Calculated properties

Calculations on MgCd(NO2)4·2H2O (space group C2/c) with r2SCAN shifted to the HSE06 gap yield a refractive index in the long-wavelength limit of 1.58, a high-frequency dielectric constant of 2.51, an index of refraction at 589 nm of 1.61, a double refraction at long wavelengths of 0.120, a Δn(589 nm) of 0.129 and an Abbe number V_d of 38.

With r²SCAN, we obtain for Ag2HgGeSeTe3 (space group P1) an atomic volume of 30.7 Å³ per atom.